r2SCAN gives Al2RuTiSi2 in F222 a B0 of 159 GPa.
r2SCAN predicts that AgCuRhMg in F-43m has a B0 of 130 GPa.
r2SCAN+rVV10 predicts that C22H24N2O8 in P-1 has a B0 of 16 GPa.
r2SCAN+rVV10 gives C7H5KOS in C2/c a B0 of 15 GPa.
r2SCAN gives HfNi12Al3 in P4/mmm a B0 of 201 GPa.
r2SCAN+rVV10 predicts that hexagonal La2O2S in P-3m1 has a B0 of 108 GPa.
r2SCAN+rVV10 gives CuErBaSe3 in Cmcm a B0 of 55 GPa.
PBEsol gives RbIF6 in R-3 a B0 of 11 GPa.
r2SCAN gives ordered Cd0.25Zn0.75O in Pmn2_1 a B0 of 138 GPa.
PBEsol predicts that OsLaSbO6 in P312 has a B0 of 138 GPa.
PBEsol predicts that Pt2CuAl in P4/mmm has a B0 of 222 GPa.
r2SCAN gives TiScLa2S6 in P2_1/c a B0 of 81 GPa.